Calculated properties

Ti2TaMoNb2C6 (C2) | PBEsol (remark: doubtful: it relaxed to a cell whose proportions differ from the given one's by over 8%) | E_form: -0.68 eV/atom
tetragonal Al2Co2Ir2FeHf (P-4m2) | SOGGA (remark: doubtful: it includes the strain energy of another functional's geometry) | E_form: -0.57 eV/atom
RhPt3Cu2Al3 (Pmm2) | MACE-MPA-0 (machine-learned potential) | E_form: -0.25 eV/atom
triclinic InAlZn2Ag2Se6 (P1) | PBEsol | E_form: -0.52 eV/atom